Calculated properties

C₃H₁₂BiCl₃N₆S₃ in #9 by r2SCAN+rVV10 => ΔEf -0.42 eV per atom
CsMg₂Ca₂As₃ in #47 by vdW-DF (remark: doubtful: it includes the strain energy of another functional's geometry) => ΔEf -0.94 eV per atom